First-principles data

Within r2SCAN meta-GGA, the titanium-silicon pair (Ti(Si)–Si(C)) in 4H-silicon carbide is found to have a binding energy (positive if they attract) (Si_C(+1) + Ti_Si(0) → Si_C–Ti_Si(+1)) of 0.64 eV, a binding energy (positive if they attract) (Si_C(0) + Ti_Si(0) → Si_C–Ti_Si(0)) of 0.34 eV and a binding energy (positive if they attract) (Si_C(0) + Ti_Si(-1) → Si_C–Ti_Si(-1)) of 0.53 eV.
The silicon-gallium pair (Si(Zr)–Ga(Zr)) in monoclinic zirconia was studied in r2SCAN meta-GGA (remark: a level of Ga_Zr–Si_Zr may be missing), where its binding energy (positive if they attract) (Ga_Zr(0) + Si_Zr(0) → Ga_Zr–Si_Zr(0)) equals 0.99 eV and its binding energy (positive if they attract) (Ga_Zr(-1) + Si_Zr(0) → Ga_Zr–Si_Zr(-1)) equals 0.72 eV.